V2PdCu (P4/mmm, No. 123)
functional: hybrid DFT (HSE06)
ΔEf: 0.01 eV atom⁻¹